Simulation summary

Zn2Cd2S2TeSe (P-42_1m), 2/2 SL
functional: PET-OMAD-S (machine-learned potential)
Voigt–Reuss–Hill shear modulus: 20.87 GPa
polycrystalline Young's modulus (Hill): 55.83 GPa
ν (Hill average): 0.338
longitudinal sound velocity v_l (polycrystalline): 4.027 km/s
polycrystalline shear wave velocity: 1.994 km/s
Debye temperature (elastic): 228.6 K

YPS4 (I-4)
functional: HSE06@PBE
computed lowest direct bandgap: 3.266 eV